wurtzite-derived magnesium germanium nitride, antisite N on the Ge sublattice (N$_{\mathrm{Ge}}$); r2SCAN with HSE06 band edges; number of unpaired electrons in the +1 charge state 0.00; number of unpaired electrons in the 0 charge state 1; number of unpaired electrons in the -1 charge state 0.00
amorphous La$_{0.58}$Hf$_{0.42}$O$_{1.71}$; r2SCAN+rVV10 (remark: a learned potential made the glass); density 7.42 g/cm³